Computed values

[HISS] SC16 GaAs (Pa-3), +2% uniaxial strain along [110], other dimensions held: calculated smallest direct gap = 0.238 eV, energy relative to the unstrained cell = 3.994 meV/atom, uniaxial stress, positive in tension = 2.983 GPa; vs observed: unstrained GaAs (cubic, F-43m): band gap 1.4 eV (298 K)
[PET-OMat-S (machine-learned potential)] MgS2SeZn2 (P3m1), (0001) plane strained biaxially by -0.5%: mean lattice thermal conductivity at 300 K = 12.24 W/(m K), lattice thermal conductivity across the c axis at 300 K = 13.66 W/(m K), lattice thermal conductivity along the c axis at 300 K = 9.421 W/(m K), mean lattice thermal conductivity at 300 K with a single isotope of each element = 12.82 W/(m K)